Calculated properties

With r²SCAN, we obtain for Co2CuTe (space group P4mm, tetragonal) a volume of the conventional unit cell of 136.1 Å³ and a number of atoms in the cell of 8. With PET-OMAD-S (machine-learned potential), we obtain for zinc blende GeC a unit cell volume (Z = 4) of 95.08 Å³ and a volume per atom of 11.89 Å³. With r2SCAN+rVV10, we obtain for NaLiI2 (space group Pmc2_1, orthorhombic) a unit cell volume of 298.3 Å³ and a number of formula units Z of 2. Calculations on InGaZnO4 (space group R3m) with GGA-PBEsol yield a unit cell volume (hexagonal axes) of 245.9 Å³, a number of atoms in the cell of 21 and a volume per atom of 11.71 Å³. With GGA-PBEsol, we obtain for Au4GaSn (space group R3, rhombohedral) a unit cell volume (hexagonal axes, 18 atoms) of 333.4 Å³. With N12, we obtain for InPO4 (space group C222_1, orthorhombic) (remark: doubtful: it relaxed to a cell whose proportions differ from the given one's by over 8%) a volume of the unit cell of 424.8 Å³ and a number of formula units Z of 4. With r²SCAN, we obtain for K2LiFeO3 (space group Cmme, orthorhombic) a unit cell volume of 407.7 Å³, a number of atoms in the cell of 28 and a volume per atom of 14.56 Å³. With r2SCAN+D3(BJ)-ATM, we obtain for MgTiZnGa (space group Pmmm) a unit-cell volume (4 atoms) of 63.09 Å³. Calculations on Nb2P3 (space group P-6m2) with GGA-PBEsol yield a cell volume V of 81.93 Å³ and a number of formula units Z of 1. Calculations on B3PAsSb (space group Cm, monoclinic) with GGA-PBEsol yield a volume of the unit cell (Z = 2) of 169.2 Å³. Calculations on Au2Ga (space group Fm-3m, cubic) with BLYP yield a cell volume of 253.2 Å³, a number of atoms in the cell of 12 and a volume per atom of 21.10 Å³. Calculations on MgB2F8 (space group C2/m) with HSE06+D3 (remark: doubtful) yield a unit cell volume of 256.1 Å³, a number of formula units Z of 2 and a volume per atom of 11.64 Å³. With GGA-PBEsol, we obtain for NbTaAl6 (space group C2/m) a cell volume (16 atoms) of 250.3 Å³. Calculations on BaSeO3 (space group P2_1/m, monoclinic) with GGA-PBE yield a unit cell volume of 188.2 Å³ and a number of atoms in the cell of 10. With GGA-PBEsol, we obtain for Zn5In2Te8 (space group I-4m2) a volume of the unit cell of 906.9 Å³ and a number of formula units Z of 2. Calculations on RuBi4I2 (space group I4/m) with r2SCAN+rVV10 yield a unit cell volume (28 atoms) of 959.3 Å³ and a volume per atom of 34.26 Å³. Calculations on Sc2SbS (space group C2/m) with r2SCAN+SOC yield a cell volume (8 atoms) of 170.2 Å³. Calculations on LaCo2PbSi (space group I4mm) with HSE06 yield a unit cell volume (10 atoms) of 185.7 Å³. With r2SCAN+rVV10, we obtain for Na2Ni(CN)4·3H2O (space group P-1) a unit cell volume of 920.0 Å³ and a number of atoms in the cell of 80. Calculations on W4Pd (space group Fmmm, orthorhombic) with EAM (force field) yield a unit cell volume of 321.3 Å³, a number of formula units Z of 4 and a volume per atom of 16.06 Å³. With r²SCAN, we obtain for ZnGa3 (space group Pm-3m) a unit cell volume of 67.60 Å³ and a number of formula units Z of 1. With PBE+U, we obtain for NaVGe2O6 (space group C2/c, monoclinic) a conventional cell volume of 488.4 Å³ and a number of atoms in the cell of 40. With GAM, we obtain for BaCuTeO6 (space group P312) a cell volume V of 138.7 Å³ and a number of atoms in the cell of 9. Calculations on Al5InPAs5 (space group R3, rhombohedral) with GFN1-xTB (tight binding) yield a unit cell volume (hexagonal axes, 36 atoms) of 797.9 Å³ and a volume per atom of 22.16 Å³.